Simulation summary

PET-OMAD-S (machine-learned potential) gives WMoC (P3m1) a volume of the unit cell of 36.95 Å³, a number of formula units Z of 1 and a volume per atom of 12.32 Å³. DFT (PBEsol) gives Ge1 Mg1 Tl1 (P6_3mc, hexagonal) a volume of the unit cell of 147.1 Å³, a number of atoms in the cell of 6 and a volume per atom of 24.52 Å³. MACE-MPA-0 (machine-learned potential) predicts that beta-manganese(IV) oxide (P4_2/mnm, tetragonal) (remark: not the ground state) has a volume of the unit cell (Z = 2) of 58.69 Å³. r2SCAN meta-GGA gives B1 Ge3 Zr5 (P-1, triclinic) a volume of the unit cell of 329.4 Å³, a number of formula units Z of 2 and a volume per atom of 18.30 Å³. AM05 predicts that Ge1 Hf2 O8 Si1 (P-4m2, tetragonal) has a volume of the unit cell (12 atoms) of 291.6 Å³. r2SCAN meta-GGA gives Ga5P3As2 (C2) a volume of the unit cell of 423.9 Å³ and a number of formula units Z of 2. BEEF-vdW gives Cd2 S3 Zn1 (P-3m1, trigonal) a volume of the unit cell (6 atoms) of 118.8 Å³. r2SCAN+rVV10 gives Au2 Cl30 Na8 Te5 (P-1, triclinic) a volume of the unit cell (45 atoms) of 1192 Å³. DFT (PBEsol) predicts that Sr2YLuAg2Se6 (Cm) has a volume of the unit cell (24 atoms) of 596.2 Å³ and a volume per atom of 24.84 Å³. r2SCAN meta-GGA gives Ba2 Fe1 Mn1 O6 (P4/mmm, tetragonal) a volume of the unit cell (10 atoms) of 121.3 Å³. SevenNet-0 (machine-learned potential) gives Ag1 Al5 Cu4 (Cm, monoclinic) a volume of the unit cell (Z = 2) of 295.7 Å³. r2SCAN+D3(BJ)-ATM+SOC predicts that Cs1 P2 V1 (Fd-3m, cubic) has a volume of the unit cell of 1026 Å³, a number of atoms in the cell of 32 and a volume per atom of 32.06 Å³.